In6MoO12 [R-3] / CHGNet 0.3.0 (machine-learned potential) / unit cell volume (hexagonal axes, 57 atoms): 727.6 Å³
SnZnMn₄C₂ [P6̄m2] / r2SCAN meta-GGA / unit cell volume: 99.92 Å³ / number of formula units Z: 1